Computed values

According to r2SCAN+rVV10, P-62m Pd2Si(11-21) on P63/mmc Hf(10-11) has a work of separation of 4.09 J/m², a shortest distance across of 2.70 Å and a contact potential of 1.08 eV. At the r2SCAN+rVV10 level, the SiC(110) [F-43m]/rhombohedral RbHoO2(10-14) interface shows a work of separation of 1.21 J/m², a shortest distance across of 1.65 Å and an interface dipole of 3.75 eV. According to r2SCAN+rVV10, the cubic YPt3(111)/trigonal Se(10-10) interface (remark: this method failed a lab check: work of separation) has a work of separation of 1.89 J/m². According to r2SCAN+rVV10, Au(001) bonded to Ta2O5(110) (B-type pentoxide type) (remark: this method failed a lab check: a work of adhesion's change between two substrates) has a work of separation of 0.77 J/m², a work of adhesion (at most twice the metal's surface energy) of 0.77 J/m² and a contact angle of 117 degrees. At the r2SCAN+rVV10 level, I4/mcm BaTe2(100) on Fm-3m PbSe(111) shows a work of separation of 0.50 J/m², a shortest distance across of 3.22 Å and an interface dipole of 0.21 eV. According to r2SCAN+rVV10, the hexagonal Ta2GaC(0001)/rhombohedral Zr3O(0001) interface has a work of separation of 4.60 J/m², a shortest distance across of 2.80 Å and a contact potential of 0.636 eV. According to r2SCAN+rVV10, Zn(0001) on TiO2(101) (anatase structure) (remark: this method failed a lab check: a work of adhesion's change between two substrates) has a work of separation of 0.59 J/m², a work of adhesion (at most twice the metal's surface energy) of 0.59 J/m² and a contact angle of 89 degrees. According to r2SCAN+rVV10, the orthorhombic PtSi(011)/rhombohedral YOF(01-12) interface (remark: this method failed a lab check: work of separation) has a work of separation of 1.10 J/m². At the r2SCAN+rVV10 level, the Mn5Si3-type Y5Si3(10-10)/cubic VN(100) interface shows a work of separation of 2.27 J/m², a shortest distance across of 2.25 Å and a contact potential of -0.791 eV. At the r2SCAN+rVV10 level, the trigonal CaZn2As2(0001)/tetragonal BaS3(100) interface shows a work of separation of 0.64 J/m², a shortest distance across of 2.35 Å and an interface dipole of 0.33 eV. At the r2SCAN+rVV10 level, P63mc MoN(10-11) on P-6m2 WC(10-11), fit 4 shows a work of separation of 4.62 J/m², a shortest distance across of 2.14 Å and a contact potential of -0.351 eV. At the r2SCAN+rVV10 level, the rhombohedral RbTbSe2(10-11)/orthorhombic Ag3AsS4(110) interface shows a work of separation of 0.49 J/m², a shortest distance across of 2.54 Å and an interface dipole of -1.20 eV. At the r2SCAN+rVV10 level, the rhombohedral Ni3S2(01-12)/rhombohedral RbIO3(11-20) interface (remark: this method failed a lab check: work of separation) shows a work of separation of 0.49 J/m². At the r2SCAN+rVV10 level, the cubic Cs2TeCl6(100)/cubic ScN(100) interface shows a work of separation of 0.227 J/m², a shortest distance across of 2.86 Å and an interface dipole of -0.786 eV. At the r2SCAN+rVV10 level, the body-centered tetragonal In(101)/tetragonal AgInSe2(110) interface (remark: this method failed a lab check: work of separation) shows a work of separation of 0.694 J/m². At the r2SCAN+rVV10 level, the hexagonal V2AlC(0001)/hexagonal Pd2Si(11-21) interface shows a work of separation of 4.64 J/m², a shortest distance across of 2.46 Å and a contact potential of -0.0156 eV.